First-principles data

ScMnRhPt in #216 by r2SCAN → electrons per atom (filled shells, Pt 5d) 9.0, band centre from the Fermi level (filled shells, Pt 5d) -4.08 eV
BaSr3O3 in #160 by HSE06 → formation energy -2.16 eV/atom
Ra2LuBiO6 in #225 by HSE06 → calculated band gap 3.14 eV
Ni2Te3 in #167 by r2SCAN → interband ε2 (0.5 eV) 91, interband ε2 (0.75 eV) 45, interband ε2 (1 eV) 31, interband ε2 (1.25 eV) 29, interband ε2 (1.5 eV) 25, interband ε2 (2 eV) 19
ScRhPtSn in #119 by PET-MAD-S 1.6 (machine-learned potential) → lowest optical phonon at the zone centre (negative if imaginary) 80.36 cm⁻¹
Eu3Po(SO4)4 in Pm by r2SCAN → volume 14.7 Å³/atom
CaMn4P12 in #204 by r2SCAN → mean Bader charge (Ca) 1.44 e, mean Bader charge (Mn) 0.70 e, mean Bader charge (P) -0.35 e
Ta3In in #129, (001) face by r2SCAN → work function 3.79 eV
LiCd2AlTe4 in #82 by r²SCAN+rVV10 → electrons per atom (filled shells, Cd 4d) 10, band centre from the valence band top (filled shells, Cd 4d) -8.11 eV, electrons per atom (filled shells, Al 3p) 1.8, electrons per atom (filled shells, Te 5s) 1.8, band centre from the valence band top (filled shells, Te 5s) -10.56 eV, electrons per atom (filled shells, Te 5p) 4.9
Ca3NiIn3Sn2 in #189 by r2SCAN → interband ε2 (3 eV) 13, interband ε2 (5 eV) 4.8
CaSc4Se5 in C2/m by r2SCAN → daylight through a 10 nm film 81 %, width of hyperbolic range 0.25 eV, mean interband ε2 from 800 to 2500 nm 26
Na2YCl5 in Cmcm by r²SCAN+rVV10 → field gradient Vzz (Na) -0.25 ×10²¹ V/m², field gradient's asymmetry (Na) 0.55, quadrupole coupling size (Na) 0.626 MHz, highest NQR line (Na) 0.329 MHz, field gradient Vzz (Y) 7.62 ×10²¹ V/m², field gradient's asymmetry (Y) 0.43